First-principles data

| crystal | space group | case | functional | lowest zone-center optical phonon frequency (negative if imaginary) [cm⁻¹] |
|---|---|---|---|---|
| AgSc$_{2}$AsSe$_{2}$ | I$\bar{4}$m2 | on the lattice of AgGa2AsSe2 | PET-OMat-S (machine-learned potential) | -39.75 |